[r2SCAN+U] CaLaCrTiO6 (Pc, #7): calculated least direct gap = 2.49 eV
[r2SCAN+D3(BJ)-ATM] Y4N2BrCl5 (Cm, #8): hole mass (harmonic mean over directions) = 2.470 m_e, energy of mixing from Y2NCl3 and Y2NBr3 in the C2/m structure = -3.325 meV/atom
[r2SCAN] Rh2CuB (Cmcm, #63): plasma energy = 4.6 eV, root mean square Fermi speed = 0.38 ×10⁶ m/s, coupling weighted logarithmic mean phonon energy = 19 meV, coupling weighted root mean square phonon energy = 28 meV, lambda times mean square phonon energy = 190 meV², phonon energy below which half of lambda lies = 19 meV
[SOGGA] Ga5Al3As2Sb6 (Pm, #6), neutral Vac_Al (next to 4 Sb), vs. pure elements, 32 atoms/cell (remark: doubtful): formation energy = 1.60 eV
[PBEsol] TaOsAgO6 (P312, #149), biaxially strained by -1% in the (0001) plane: magnetic moment = 0.20 μB/atom
[r2SCAN] W2CoIr3 (P21/m): formation energy = -0.24 eV/atom
[r2SCAN] Cr4TiSe8 (P-3m1, #164): elastic constant (C11) = 114 GPa, elastic constant (C12) = 31.1 GPa, elastic constant (C13) = 26.3 GPa, elastic constant (C33) = 64.1 GPa, elastic constant (C44) = 35.2 GPa, elastic constant (C14) = -3.6 GPa
[r2SCAN] bixbyite indium sesquioxide, (Vac_O–C_O) defect complex: metastable transition level above valence band (+3/+2) = 1.18 eV, metastable transition level above valence band (+2/+1) = 1.17 eV, metastable transition level above valence band (+1/0) = 1.49 eV
[r2SCAN with HSE06 band edges] CuAlTeSe (Cc, #9), Vac_Te (remark: further charges may be stable): transition level above valence band (+2/0) = 0.54 eV, transition level below conduction band (+2/0) = 1.62 eV, transition level above valence band (0/-2) = 1.70 eV, transition level below conduction band (0/-2) = 0.46 eV
[r2SCAN] La3Rh4P4(114) slab (Immm, #71): surface energy = 1.07 J/m2
[r2SCAN] YMnCuSi2 (I-4m2): calculated band gap = 0.00 eV
[r2SCAN] RhPTe (Pbca, #61): volume = 19.0 Å³/atom